First-principles data

r2SCAN run on Pt5TlSi (P4/mmm) finished: wavelength at the reflectance minimum = 720 nm, dip reflectance = 57 %
r2SCAN run on MgCo3Ru3P4 (magnesium cobalt ruthenium phosphide) (P-6m2, No. 187) (remark: metallic, and in good metals electrons carry most of the heat) finished: K/μ = 2.34, longitudinal wave velocity = 6.54 km s⁻¹, shear wave velocity = 3.42 km s⁻¹, mean sound speed = 3.82 km s⁻¹, characteristic Debye temperature Θ = 491 K, amorphous limit of the lattice thermal conductivity = 1.4 W m⁻¹ K⁻¹
r2SCAN run on Li7AmO6 (lithium americium oxide) (R3, No. 146) finished: enthalpy of formation = -2.2 eV atom⁻¹
HSE06 run on NiI2F2 (Cmmm, No. 65) finished: maximum magnitude of the atomic-sphere moment μ(Ni) = 1.42 μ_B
r2SCAN run on Y4Ru3Ag intermetallic (P4/mmm, No. 123) finished: nearest-neighbour Y–Ru distance = 2.88 Å, nearest-neighbour Y–Ag distance = 3.17 Å
r2SCAN run on Sr3Mg2Pd4 intermetallic (C2/m, No. 12) finished: enthalpy of formation = -0.6 eV atom⁻¹
HSE06 run on Zn2SiO4 (I-42d, No. 122), Zn vacancy finished: charge-state transition level (2+/+) under the CBM = 4.13 eV
r2SCAN run on SrAg2In intermetallic (Pnma, No. 62) finished: real part of the dielectric function at 633 nm = -7.3, ε2 at 633 nm = 20
r2SCAN run on EuY2UN4 (P21/m) finished: enthalpy of formation = -1.7 eV atom⁻¹
r2SCAN run on Sc2Ag3Au intermetallic (P4mm, No. 99) finished: nearest-neighbour Sc–Au distance = 2.85 Å, nearest-neighbour Sc–Ag distance = 2.88 Å, distance between nearest silver atoms = 2.89 Å
PBEsol run on Cd2Zn5Se7 (cadmium zinc selenide) (R3m, No. 160) finished: me* = 0.08 m_0
r2SCAN run on CdIr2Se4 (cadmium iridium selenide) (Fd-3m, No. 227) finished: ρ_calc = 8.75 g/cm3, energy above the convex hull of competing phases = 11 meV atom⁻¹, E_coh = 4.11 eV atom⁻¹
r²SCAN+rVV10 run on Li2CaRuCl8 (lithium calcium ruthenium chloride) (P-1, No. 2) finished: convex hull distance ΔE_hull = 49 meV atom⁻¹, E_coh = 3.58 eV atom⁻¹, ρ_calc = 2.62 g/cm3
HSEsol run on PbSn3Te4 (Pm-3m) finished: enthalpy of formation = -0.3 eV atom⁻¹
r2SCAN run on Sr2ZrPt4Ga3 intermetallic (P-4m2, No. 115) finished: real part of the dielectric function at 633 nm = -5.8, ε2 at 633 nm = 13
r2SCAN run on ZnCoON (P4/nmm, No. 129) finished: √⟨u²⟩ per Cartesian component for Zn at 0 K = 0.045 Å, √⟨u²⟩ per Cartesian component for Co at 0 K = 0.038 Å, √⟨u²⟩ per Cartesian component for O at 0 K = 0.056 Å, √⟨u²⟩ per Cartesian component for N at 0 K = 0.055 Å
r²SCAN+D4 run on S2Br2 (Aea2, No. 41) finished: magnetic moment = 0.0 μ_B/atom
r2SCAN run on alpha-VIr (Cmmm, No. 65) finished: real part of the dielectric function at 633 nm = 19, ε2 at 633 nm = 44
r²SCAN+SOC run on Y5N (yttrium nitride) (R-3m, No. 166), (11-20) facet, 3.5 Å thick film finished: mean density of states in a window of roughly ±0.2 eV centred on EF = 1.480 states/eV per atom
r2SCAN run on Fe6GeSb3 (P6_3/m, No. 176) finished: mean atomic volume = 17 Å³ per atom
r2SCAN run on Tc2Ga3Si (technetium gallium silicide) (P4mm, No. 99) finished: compression modulus = 183 GPa
HSE06 + SOC run on SrZnSbF (P4/nmm, No. 129), hole-type charge carriers finished: maximum power factor divided by relaxation time at 300 K = 13 ×10¹⁰ W/(m K² s), maximum power factor divided by relaxation time at 600 K = 35 ×10¹⁰ W/(m K² s), maximum power factor divided by relaxation time at 900 K = 58 ×10¹⁰ W/(m K² s)
PET-OMAD-S (machine-learned potential) run on SnGe4C(100) (I-4m2, No. 119), 5.7 Å slab, dangling bonds saturated with H finished: excess energy per unit surface area vs. the bulk and free H2 molecules = -0.085 J/m^2
r²SCAN+U run on Ba3CrTa2O9 (C2/m) finished: Weiss temperature θW = -58 K